Simulation summary

Sn4Ge4SeSTe6 in Pm was studied in GGA-PBEsol, where its unit cell volume equals 431.7 Å³, its number of formula units Z equals 1 and its volume per atom equals 26.98 Å³. BaSrZr2O6 in R3m was studied in GGA-PBEsol, where its unit cell volume (hexagonal axes) equals 432.2 Å³ and its number of atoms in the cell equals 30. LaRuMnSi2 in F222 was studied in GGA-PBEsol, where its unit cell volume (Z = 12) equals 1018 Å³. Within r2SCAN+rVV10, BaSb in P6₃/mmc, no. 194 is found to have a unit cell volume of 168.3 Å³ and a number of formula units Z of 2. LaRuRhPt₃ in Imma, no. 74 was studied in HSE, where its unit cell volume (Z = 4) equals 430.2 Å³. Na₂LaBiSe₄ in P2/m, no. 10 was studied in r2SCAN-L, where its unit cell volume equals 219.9 Å³ and its number of atoms in the cell equals 8. Within r²SCAN, Ca₃PtCu in P2₁/m, no. 11 is found to have a unit cell volume (Z = 2) of 253.1 Å³. Within LDA, Ta3W2Ti in P3m1 is found to have a unit cell volume (6 atoms) of 97.12 Å³.